Calculated properties

B2 NdHg by r2SCAN → mean Bader charge on neodymium atoms 1.32 e, mean Bader charge on mercury atoms -1.32 e
PbSeO3 (P21/c) by r2SCAN → mean Bader charge on lead atoms 1.49 e, mean Bader charge on selenium atoms 2.00 e, mean Bader charge on oxygen atoms -1.16 e
Ba2MgPt2 (Immm, no. 71) by r2SCAN → mean Bader charge on barium atoms 1.14 e, mean Bader charge on magnesium atoms 1.29 e, mean Bader charge on platinum atoms -1.78 e
YRhGa4Al (P4/mmm) by r2SCAN → mean Bader charge on yttrium atoms 1.46 e, mean Bader charge on rhodium atoms -1.07 e, mean Bader charge on gallium atoms -0.09 e, mean Bader charge on aluminum atoms -0.02 e
Mg2Pd4AuBi (R-3m, no. 166) by r2SCAN → mean Bader charge on magnesium atoms 1.61 e, mean Bader charge on palladium atoms -0.71 e, mean Bader charge on gold atoms -0.57 e, mean Bader charge on bismuth atoms 0.21 e
Ta2Rh3Pd3 (Pmmm, no. 47) by r2SCAN → mean Bader charge on tantalum atoms 1.59 e, mean Bader charge on rhodium atoms -0.56 e, mean Bader charge on palladium atoms -0.50 e
Sc6As5S (C2/m, no. 12) by r2SCAN → mean Bader charge on scandium atoms 1.68 e, mean Bader charge on arsenic atoms -1.72 e, mean Bader charge on sulfur atoms -1.48 e
Ag2Mg3(AsO4)3 (C2/c, no. 15) by r2SCAN → mean Bader charge on silver atoms 0.82 e, mean Bader charge on magnesium atoms 1.78 e, mean Bader charge on arsenic atoms 2.85 e, mean Bader charge on oxygen atoms -1.29 e